Computed values

CoAu3(NH3)6(CN)6·2H2O (space group P-1, No. 2) by r2SCAN+rVV10 → energy above the ground-state hull 107 meV/atom, cohesive energy 4.11 eV atom⁻¹, density 3.42 g cm⁻³, E_form (SOC) -0.249 eV atom⁻¹